{"compound": "PbFAt", "system": "silver dopant on a lead site in a sheet, substitution level 1/8", "method": "hybrid DFT (HSE06)", "remark": "doubtful", "net spin moment of the cell [μB]": 0.496, "largest spin moment on one atom [μB]": 0.098}
{"compound": "monoclinic Co-Pt-Ni compound Co2Pt2Ni3", "space_group": "C2/m", "system": "neutral interstitial oxygen atom, 28-atom supercell", "method": "hybrid DFT (HSE06)", "net spin moment of the cell [μB]": 31.19, "largest spin moment on one atom [μB]": 2.319}
{"compound": "InSb2S4F", "system": "Mg substituting for Sb (5-fold site) in a sheet, 1 in 8", "method": "DFT-PBEsol", "net spin moment of the cell [μB]": 0.996, "largest spin moment on one atom [μB]": 0.144}
{"compound": "ordered BiOBr0.5I0.5", "system": "neutral bismuth vacancy defect (site 1 of 2) in a sheet, 24-atom supercell", "method": "DFT (r2SCAN)", "remark": "doubtful", "net spin moment of the cell [μB]": 0.126, "largest spin moment on one atom [μB]": 0.041}
{"compound": "trigonal MgPbSnSe3 (magnesium lead tin selenide)", "space_group": "P3m1", "system": "neutral lead on the selenium site (next to 3 Mg and 3 Sn), 54-atom supercell", "method": "DD-RSH-CAM", "remark": "doubtful: a hybrid seldom loses a moment, so this one has probably kept a false state from its start", "net spin moment of the cell [μB]": 0.000, "largest spin moment on one atom [μB]": 0.000}
{"compound": "tiemannite (HgSe)", "system": "platinum dopant on a mercury site, substitution level 1/16", "method": "DFT-PBEsol", "remark": "doubtful: the moment doesn't fit the electron count, so bands are partly filled on this k-mesh", "net spin moment of the cell [μB]": 0.513, "largest spin moment on one atom [μB]": 0.151}
{"compound": "orthorhombic Sb2S3", "system": "vanadium dopant on an antimony site (3-fold site), V doping level: 12.5%", "method": "r2SCAN+rVV10", "net spin moment of the cell [μB]": 2, "largest spin moment on one atom [μB]": 1.862}
{"compound": "monoclinic Cu2BiO4 (copper bismuth oxide)", "space_group": "C2/c", "system": "tellurium dopant on a bismuth site, substitution level 1/4", "method": "HISS", "net spin moment of the cell [μB]": 5, "largest spin moment on one atom [μB]": 0.745}
{"compound": "double perovskite RuLa2LiO6", "system": "neutral lithium on the lanthanum site, 40-atom supercell", "method": "DFT-PBEsol", "remark": "not the ground state", "net spin moment of the cell [μB]": 10, "largest spin moment on one atom [μB]": 1.415}
{"compound": "Cu2ZnSiSe4", "space_group": "I-42m", "system": "In substituting for Zn, 1 in 4", "method": "hybrid DFT (HSE06)", "remark": "doubtful", "net spin moment of the cell [μB]": 0.500, "largest spin moment on one atom [μB]": 0.158}
{"compound": "monoclinic Ca3V2O8 (calcium vanadium oxide)", "space_group": "C2/m", "system": "palladium dopant on a calcium site (site 1 of 2), substitution level 1/12", "method": "DFT-PBEsol", "net spin moment of the cell [μB]": 2, "largest spin moment on one atom [μB]": 1.203}
{"compound": "delafossite InAgO2", "space_group": "R-3m", "system": "rhenium dopant on a silver site, substitution level 1/7", "method": "r2SCAN+rVV10", "net spin moment of the cell [μB]": 4.074}
{"compound": "monoclinic ordered VSnS2.5Se1.5", "space_group": "Pm", "system": "arsenic dopant on a selenium site (site 2 of 3), substitution level 1/6", "method": "r2SCAN+D3(BJ)", "net spin moment of the cell [μB]": 4.745, "largest spin moment on one atom [μB]": 1.403}
{"compound": "trigonal NaAgMnTe2 (sodium silver manganese telluride)", "space_group": "P3m1", "system": "arsenic dopant on a tellurium site (next to 1 Ag and 3 Mn), substitution level 1/12", "method": "DFT-PBEsol", "remark": "not the ground state", "net spin moment of the cell [μB]": 29, "largest spin moment on one atom [μB]": 4.285}
{"compound": "cubic Ba6ZrS8 (barium zirconium sulfide)", "space_group": "Fm-3m", "system": "neutral barium vacancy defect, 30-atom supercell", "method": "DFT-PBEsol", "remark": "doubtful: the moment doesn't fit the electron count, so bands are partly filled on this k-mesh", "net spin moment of the cell [μB]": 1.763, "largest spin moment on one atom [μB]": 0.230}
{"compound": "FrK2NbO4", "space_group": "I-42m", "system": "neutral Fr vacancy, 32-atom cell", "method": "DFT (r2SCAN)", "net spin moment of the cell [μB]": 1, "largest spin moment on one atom [μB]": 0.087}